First-principles data

crystal & symmetry & method & result \\
\hline
rubidium platinum sulfide RbPt2S3 & #164 & r²SCAN+rVV10 & electron density of states mass 3.7 m_e; effective density of conduction states at 300 K 1.8e+20 per cm³; distance to the next conduction band 0.49 eV; hole mass 2.0 m_e; hole density of states mass 7.9 m_e; effective density of valence states at 300 K 5.5e+20 per cm³ \\
rubidium aluminum telluride RbAlTe2 & #140 & r²SCAN+rVV10 & electron density of states mass 0.37 m_e; effective density of conduction states at 300 K 5.6e+18 per cm³; distance to the next conduction band 1.51 eV; hole mass 0.78 m_e; hole density of states mass 2.8 m_e; effective density of valence states at 300 K 1.2e+20 per cm³ \\
strontium cadmium manganese fluoride SrCd2MnF8 & #82 & r²SCAN+U & electron density of states mass 0.31 m_e; effective density of conduction states at 300 K 4.3e+18 per cm³; distance to the next conduction band of its spin 3.94 eV; distance to the conduction bottom of the other spin 0.19 eV; hole mass 31 m_e; hole density of states mass 12 m_e \\
Na2FeAlSi4O12 & #5 & r²SCAN+U & electron density of states mass 38 m_e; effective density of conduction states at 300 K 6e+21 per cm³; distance to the next conduction band of its spin 0.02 eV; hole mass 5.2 m_e; hole density of states mass 8.5 m_e; effective density of valence states at 300 K 6.3e+20 per cm³ \\
BaLaAuSe2S & #63 & r²SCAN+rVV10 & electron density of states mass 0.95 m_e; effective density of conduction states at 300 K 2.3e+19 per cm³; distance to the next conduction band 0.09 eV; hole mass 0.66 m_e; hole density of states mass 0.72 m_e; effective density of valence states at 300 K 1.5e+19 per cm³ \\
KPdCmO3 & #12 & r2SCAN & electron density of states mass 2.4 m_e; effective density of conduction states at 300 K 9.5e+19 per cm³; distance to the next conduction band of its spin 0.13 eV; hole mass 3.3 m_e; hole density of states mass 9.7 m_e; effective density of valence states at 300 K 7.6e+20 per cm³ \\
Ti3TeS8 & #166 & r²SCAN+rVV10 & electron density of states mass 1.3 m_e; effective density of conduction states at 300 K 3.7e+19 per cm³; distance to the next conduction band 0.00 eV; hole mass 1.2 m_e; hole density of states mass 6.3 m_e; effective density of valence states at 300 K 3.9e+20 per cm³ \\
Mn5OF11 & #1 & r²SCAN+U & electron density of states mass 2.9 m_e; effective density of conduction states at 300 K 1.2e+20 per cm³; distance to the next conduction band of its spin 0.40 eV; distance to the conduction bottom of the other spin 2.28 eV; hole mass 2.2 m_e; hole density of states mass 2.0 m_e \\
copper magnesium vanadium oxide CuMgVO4 & #63 & r2SCAN & electron density of states mass 7.3 m_e; effective density of conduction states at 300 K 5e+20 per cm³; distance to the next conduction band 0.22 eV; hole mass 3.3 m_e; hole density of states mass 7.9 m_e; effective density of valence states at 300 K 5.6e+20 per cm³ \\
holmium silver telluride HoAgTe2 & #113 & r²SCAN+rVV10 & electron density of states mass 0.74 m_e; effective density of conduction states at 300 K 1.6e+19 per cm³; distance to the next conduction band 0.04 eV; hole mass 0.43 m_e; hole density of states mass 0.42 m_e; effective density of valence states at 300 K 6.9e+18 per cm³ \\
cesium erbium neptunium sulfide Cs3Er2NpS6 & #12 & r²SCAN+rVV10 & electron density of states mass 0.82 m_e; effective density of conduction states at 300 K 1.9e+19 per cm³; distance to the next conduction band of its spin 0.03 eV; hole mass 8.2 m_e; hole density of states mass 7.1 m_e; effective density of valence states at 300 K 4.8e+20 per cm³ \\
C4H9FNO3P & #19 & r²SCAN+rVV10 & electron density of states mass 1.0 m_e; effective density of conduction states at 300 K 2.6e+19 per cm³; distance to the next conduction band 0.47 eV; hole mass 19 m_e; hole density of states mass 14 m_e; effective density of valence states at 300 K 1.3e+21 per cm³ \\
sodium cerium silver sulfide NaCe2Ag3S6 & #12 & r2SCAN & electron density of states mass 32 m_e; effective density of conduction states at 300 K 4.6e+21 per cm³; distance to the next conduction band 0.00 eV; hole mass 1.8 m_e; hole density of states mass 5.0 m_e; effective density of valence states at 300 K 2.8e+20 per cm³ \\
scandium fluoride ScF3 & #167 & r2SCAN & electron density of states mass 8.2 m_e; effective density of conduction states at 300 K 5.9e+20 per cm³; distance to the next conduction band 0.00 eV; hole mass 5.1 m_e; hole density of states mass 17 m_e; effective density of valence states at 300 K 1.7e+21 per cm³ \\
Rb2PtTeS & #44 & r²SCAN+rVV10 & electron density of states mass 2.3 m_e; effective density of conduction states at 300 K 8.8e+19 per cm³; distance to the next conduction band 1.92 eV; hole mass 1.1 m_e; hole density of states mass 3.5 m_e; effective density of valence states at 300 K 1.7e+20 per cm³ \\
potassium thallium indium chloride KTl2In3Cl6 & #12 & r²SCAN+rVV10 & electron density of states mass 0.75 m_e; effective density of conduction states at 300 K 1.6e+19 per cm³; distance to the next conduction band 0.92 eV; hole mass 0.86 m_e; hole density of states mass 1.8 m_e; effective density of valence states at 300 K 6e+19 per cm³ \\
C13H9AlBCl6N & #2 & r²SCAN+rVV10 & electron density of states mass 3.9 m_e; effective density of conduction states at 300 K 1.9e+20 per cm³; distance to the next conduction band 0.11 eV; hole mass 3.3 m_e; hole density of states mass 3.8 m_e; effective density of valence states at 300 K 1.9e+20 per cm³ \\
K3MoF7 & Cm & r²SCAN+U & electron density of states mass 16 m_e; effective density of conduction states at 300 K 1.7e+21 per cm³; distance to the next conduction band of its spin 1.12 eV; distance to the conduction bottom of the other spin 0.83 eV; hole density of states mass 26 m_e; effective density of valence states at 300 K 3.4e+21 per cm³ \\
C11H9F2N3O2 & #4 & r²SCAN+rVV10 & electron density of states mass 31 m_e; effective density of conduction states at 300 K 4.3e+21 per cm³; distance to the next conduction band 0.00 eV; hole mass 15 m_e; hole density of states mass 20 m_e; effective density of valence states at 300 K 2.2e+21 per cm³ \\
thallium plutonium fluoride Tl3PuF7 & #8 & r2SCAN & electron density of states mass 18 m_e; effective density of conduction states at 300 K 1.8e+21 per cm³; distance to the next conduction band of its spin 0.14 eV; distance to the conduction bottom of the other spin 0.91 eV; hole mass 17 m_e; hole density of states mass 10 m_e \\
bismuth iron fluoride Bi2FeF8 & #12 & r²SCAN+U+rVV10 & electron density of states mass 0.83 m_e; effective density of conduction states at 300 K 1.9e+19 per cm³; distance to the next conduction band of its spin 0.48 eV; hole mass 30 m_e; hole density of states mass 18 m_e; effective density of valence states at 300 K 1.9e+21 per cm³ \\
copper gallium chromium sulfide CuGaCr4S8 & #216 & r2SCAN & electron density of states mass 0.46 m_e; effective density of conduction states at 300 K 8e+18 per cm³; distance to the next conduction band of its spin 0.59 eV; hole mass 2.6 m_e; hole density of states mass 5.2 m_e; effective density of valence states at 300 K 3e+20 per cm³ \\
ZnSnSi2O6 & C2/c & r2SCAN & electron density of states mass 3.0 m_e; effective density of conduction states at 300 K 1.3e+20 per cm³; distance to the next conduction band 0.16 eV; hole mass 5.3 m_e; hole density of states mass 5.6 m_e; effective density of valence states at 300 K 3.3e+20 per cm³ \\
calcium nickel oxide CaNi2O4 & #141 & r²SCAN+U & electron density of states mass 1.9 m_e; effective density of conduction states at 300 K 6.7e+19 per cm³; distance to the next conduction band of its spin 0.00 eV; distance to the conduction bottom of the other spin 1.55 eV; hole mass 1.4 m_e; hole density of states mass 0.99 m_e \\